Simulation summary

According to BLYP, CaF2 [Fm-3m] has a unit cell volume (12 atoms) of 173.1 Å³.

At the PET-OMat-S (machine-learned potential) level, Al7P4As2Sb [R3m, No. 160] shows a unit cell volume (hexagonal axes, 42 atoms) of 956.2 Å³.

At the r2SCAN meta-GGA level, Mg2Cd3S3Se2 [Imm2, No. 44] shows a unit cell volume of 511.7 Å³ and a number of formula units Z of 2.

At the r2SCAN meta-GGA level, LiCu3 [P63/mmc] shows a unit cell volume (Z = 8) of 369.6 Å³ and a volume per atom of 11.55 Å³.

According to r2SCAN meta-GGA, Zr3TaC4 [Pm-3m, No. 221] has a unit cell volume of 100.0 Å³ and a number of formula units Z of 1.

At the DFT (PBEsol) level, Li2InYSe4 [P2/m, No. 10] shows a unit cell volume (8 atoms) of 173.4 Å³.

According to r2SCAN meta-GGA, CeRh3B2 [P6/mmm, No. 191] has a unit cell volume (6 atoms) of 79.92 Å³.

According to DFT (PBE), CSi5N8 [R-3m, No. 166] has a unit cell volume (hexagonal axes, Z = 3) of 343.6 Å³.